Computed values

Neutral antisite scandium on the iron sublattice (Sc_Fe) in tetragonal Al8Fe4Sc (space group I4/mmm, tetragonal) (26-site supercell) was studied in r²SCAN+rVV10, where its density of states within about 0.4 eV of the Fermi level equals 0.466 states/eV per atom, its spin polarisation near the Fermi level equals -27.36 %, its net spin moment of the cell equals 11.09 μB and its largest spin moment on one atom equals 2.089 μB.

monoclinic Ga2Ir4Sr3 (space group C2/m, monoclinic) was studied in r2SCAN, where its elastic constant (C46) equals 7.2 GPa.

tetragonal C24H20AlCl4P (space group I-4, tetragonal) was studied in r²SCAN+rVV10, where its gap slope with pressure equals -129 meV/GPa, its theoretical gap slope with log volume equals 1.48 eV, its theoretical least direct gap slope with log volume equals 0.43 eV and its hydrostatic bulk modulus equals 11.4 GPa.

Within r2SCAN, Zr2Ru (space group P4/mmm) is found to have an interband ε2 (3 eV) of 18 and an interband ε2 (5 eV) of 11.